DFT results

[rVV10] SrBi2O4 (R-3m): unit-cell volume (hexagonal axes, 21 atoms) = 415.2 Å³
[DFT-HSE06] GeSb2O5 (Cmc21, No. 36): unit-cell volume = 472.6 Å³, number of formula units Z = 4